Task: estimate the r2SCAN+rVV10 result for monoclinic PdSe2O5 [C2/c].
Answer: formation energy -0.73 eV per atom

Q: What does r2SCAN with HSE06 band edges give for RhSi deposited on Si(110), with As segregated at the interface (remark: this method failed its lab check)?
A: The electron barrier is 0.35 eV and the hole barrier is 0.77 eV.

Task: estimate the r2SCAN+SOC result for Sc4HfN5 [Immm].
Answer: density of states within about 0.2 eV of the Fermi level 0.137 states/eV per atom

Q: What does GGA-PBEsol give for trigonal cobalt titanium nitride CoTiN2 [P3m1]?
A: The elastic Debye temperature is 649.2 K.

Task: estimate the r2SCAN+rVV10 result for cubic sodium thallium ruthenium chloride NaTl2RuCl6 [Fm-3m].
Answer: sizes of spin moments (with spin-orbit coupling, Ru) 0.71 μB and net spin moment (with spin-orbit coupling) 0.99 μB per formula unit

Task: estimate the r2SCAN+U result for monoclinic potassium lithium plutonium chloride K2LiPuCl6 [P21/c].
Answer: energy above hull 34 meV/atom and density 3.28 g/cm³

Q: What does r2SCAN meta-GGA give for monoclinic barium strontium hafnium oxide BaSrHf3O8 [Cm]?
A: The formation energy is -3.60 eV per atom.

Task: estimate the PBE0 result for a vacancy of O next to a vacancy of Zr in HfZrO4 [Pc] (an ordered alloy).
Answer: metastable transition level above valence band (-4/-5) 5.97 eV

Task: estimate the r2SCAN meta-GGA result for orthorhombic intermetallic Sr3In2Sn3 [Cmcm].
Answer: elastic constant (C11) 61.2 GPa, elastic constant (C12) 34.0 GPa, elastic constant (C13) 23.0 GPa, elastic constant (C22) 50.2 GPa, elastic constant (C23) 14.8 GPa and elastic constant (C33) 76.5 GPa

Q: What does r2SCAN + spin-orbit coupling give for triclinic Ag2VO6As [P-1] (remark: The undoped crystal's own electrons and holes change the coefficient by 10 μV/K or more up to 10¹⁸ per cm³ at 900 K, and the second set's often at heavier doping and lower temperature too. Those values hang on the gap, and on giving electrons and holes the same relaxation time. r2SCAN usually makes a gap too narrow. HSE06 gives these bands a gap of 2.88 eV; The holes are so heavy that they may hop rather than move in bands, which the calculation assumes)?
A: The undoped Seebeck coefficient (900 K) is -554 μV/K.

Q: What does r2SCAN+U give for the neutral Va_Ca defect in monoclinic CaFe3O13P3 [P21/m] (Ca-rich)?
A: The change of net moment is -2 μB.

Q: What does r2SCAN+rVV10 give for Cu2As2Se5 [C2/m]?
A: The plasma frequency is 1.94 eV, the rms Fermi velocity is 3.10 ×10⁵ m/s, the resistivity times mean free path is 44.8 ×10⁻¹⁶ Ω m², the lowest plasma frequency is 0.94 eV, the highest plasma frequency is 2.93 eV and the resistivity times mean free path along best axis is 22.3 ×10⁻¹⁶ Ω m².

Q: What does DFT-LDA give for tetragonal intermetallic MgPd2Zn [P4/mmm] (ordered P4/mmm structure with 33% unlike-atom pairs)?
A: The calculated band gap is 0.00 eV.

Q: What does r2SCAN+rVV10 give for triclinic C12H12N2O3S [P-1]?
A: The distance to the next valence band is 0.25 eV.

Q: What does GGA-PBEsol give for MoWIr4Cd2 [P4/mmm]?
A: The density of states within about 0.2 eV of the Fermi level is 0.533 states/eV per atom.

Q: What does GGA-PBEsol give for monoclinic Zn2CdMgTe3S [Cm]?
A: The bulk modulus is 47 GPa.

Task: estimate the the study of doping limits (r2SCAN+rVV10, against HSE06's band edges) result for rhombohedral Ge3As2Se6 [R-3m].
Answer: n-type doping limit below the conduction-band bottom 0.81 eV and p-type doping limit above the valence-band top -0.05 eV

Task: estimate the r2SCAN meta-GGA result for 6H-perovskite Ir2LuBa3O9.
Answer: electrons per atom (filled shells, Ba 5p) 5.9, band centre from the Fermi level (filled shells, Ba 5p) -12.06 eV, electrons per atom (filled shells, Lu 5d) 1.4, band centre from the Fermi level (filled shells, Lu 5d) -3.82 eV, electrons per atom (filled shells, Lu 4f) 14 and band centre from the Fermi level (filled shells, Lu 4f) -2.84 eV

Q: What does r2SCAN meta-GGA give for ScZr4Te8 [R-3m]?
A: The bulk modulus is 44 GPa.

Q: What does r2SCAN meta-GGA give for tetragonal intermetallic CaGa [I4/mmm]?
A: The colour CIELAB (L*) is 82, the colour CIELAB (a*) is 0.00, the colour CIELAB (b*) is 6 and the colour CIELAB (C*) is 6.

Task: estimate the r2SCAN meta-GGA result for TaCuGaAl [Pmmm].
Answer: quadrupole coupling size (Cu) 22.8 MHz, highest NQR line (Cu) 11.6 MHz, field gradient Vzz (Ga) 9.16 ×10²¹ V/m², field gradient's asymmetry (Ga) 0.20, quadrupole coupling size (Ga) 37.9 MHz and highest NQR line (Ga) 19.1 MHz

Task: estimate the PBEsol+DMFT result for orthorhombic intermetallic MnPt2Al [Cmmm] (remark: not the ground state).
Answer: calculated band gap 0.00 eV

Q: What does r2SCAN meta-GGA give for Mg3AuAg2 [P4/mmm]?
A: The density of states within about 0.2 eV of the Fermi level is 0.279 states/eV per atom, the Drude plasma energy (mean over directions) is 8.013 eV, the Drude plasma energy (in the basal plane) is 8.168 eV, the Drude plasma energy (along c) is 7.696 eV, the resistivity times mean free path, ρλ (mean over directions) is 10.04 10⁻¹⁶ Ω m² and the resistivity times mean free path, ρλ (in the basal plane) is 9.648 10⁻¹⁶ Ω m².

Task: estimate the r2SCAN meta-GGA result for orthorhombic tungsten rhodium boride W3RhB3 [Cmcm].
Answer: resistivity times mean free path along worst axis 21.7 ×10⁻¹⁶ Ω m²